Simulation summary

| compound | space group | functional | result |
|---|---|---|---|
| LaYNpO$_{6}$ | P-31c, no. 163 | DFT-r2SCAN | n-type DOS effective mass 21 mₑ; 300 K effective density of conduction-band states N$_{C}$ 2.5e+21 cm^-3; splitting between the lowest CB and the next like-spin CB 0.00 eV; opposite-spin CB edge relative to the overall CB minimum 0.08 eV; valence-band density-of-states effective mass 29 mₑ; effective DOS N$_{v}$ (T = 300 K) 3.9e+21 cm^-3 |
| C10H10N2NiS8 | P21/c | r2SCAN+rVV10 | n-type DOS effective mass 5.5 mₑ; 300 K effective density of conduction-band states N$_{C}$ 3.2e+20 cm^-3; energy separation between the two lowest conduction bands 0.00 eV; effective hole mass 0.77 mₑ; valence-band density-of-states effective mass 1.9 mₑ; effective DOS N$_{v}$ (T = 300 K) 6.6e+19 cm^-3 |